{"compound": "Cd2SnGeAs4", "space_group": "I-42m", "method": "r2SCAN+rVV10", "G [GPa]": 25.7, "E [GPa]": 67.5, "transverse contraction ratio": 0.31, "density ρ [g/cm3]": 5.62, "bulk modulus (K) [GPa]": 60.1, "universal anisotropy factor A_U": 0.63}
{"compound": "orthorhombic MgGe2B12", "space_group": "Imma", "method": "r2SCAN+rVV10", "G [GPa]": 118, "E [GPa]": 286}
{"compound": "orthorhombic BaSrCdBiAs", "space_group": "Cmc21", "method": "r2SCAN+rVV10", "G [GPa]": 21.3, "E [GPa]": 53.7, "transverse contraction ratio": 0.26, "density ρ [g/cm3]": 6.17, "bulk modulus (K) [GPa]": 36.3, "universal anisotropy factor A_U": 0.60}
{"compound": "trigonal La6Al14Sn18Ge2Sb19", "space_group": "P-3m1", "method": "DFT-PBEsol", "G [GPa]": 25, "E [GPa]": 65}
{"compound": "hexagonal GdAl3C3", "space_group": "P63/mmc", "method": "DFT-r2SCAN", "G [GPa]": 141, "E [GPa]": 329, "transverse contraction ratio": 0.17, "density ρ [g/cm3]": 5.13, "bulk modulus (K) [GPa]": 164, "universal anisotropy factor A_U": 0.02}
{"compound": "hexagonal LaNi3Ge2", "space_group": "P63/mmc", "method": "DFT-r2SCAN", "G [GPa]": 39, "E [GPa]": 107}
{"compound": "tetragonal HfAg", "space_group": "P4/nmm", "method": "DFT-r2SCAN", "G [GPa]": 54.3, "E [GPa]": 143, "transverse contraction ratio": 0.31, "density ρ [g/cm3]": 12.3, "bulk modulus (K) [GPa]": 127, "universal anisotropy factor A_U": 1.1}
{"compound": "La3FeSn", "space_group": "Pm-3m", "method": "DFT-r2SCAN", "G [GPa]": 33.9, "E [GPa]": 84.7, "transverse contraction ratio": 0.25, "density ρ [g/cm3]": 6.87, "bulk modulus (K) [GPa]": 56.5, "universal anisotropy factor A_U": 0.19}